Simulation summary

monoclinic CeCoPa₂O₈ in P2/m, monoclinic / HSE06 hybrid DFT / largest magnitude of the magnetisation integrated over one Co-centred atomic sphere: 2.62 μB